Ti8Nb (space group I4/mmm), (110) surface, 6.1 Å film
functional: HSE06 hybrid DFT
theoretical band gap: 0.00 eV

Ni₂MgLa₄ (space group Cc)
functional: r2SCAN meta-GGA
theoretical band gap: 0.00 eV

C₁₅H₁₁FO (space group Cc)
functional: HSE06 hybrid DFT
theoretical band gap: 3.28 eV

Al₄In₄NiMgF₃₀ (space group P-1)
functional: HSE06 hybrid DFT
theoretical band gap: 3.97 eV

Pt₄SnS₃Se₇ (space group P3m1)
functional: M06-SX
theoretical band gap: 0.73 eV

ordered MgHf₀.₅Ti₀.₅N₂ (space group P2/m), +1% strain applied along the [001] axis
functional: HSE06 hybrid DFT
theoretical band gap: 1.65 eV

MoO₈P₂ (space group C2/m)
functional: HSE06 hybrid DFT
theoretical band gap: 2.72 eV

TlTm(SO4)2 (space group C2/m)
functional: HSE06 hybrid DFT
remark: 4f levels left out
theoretical band gap: 6.79 eV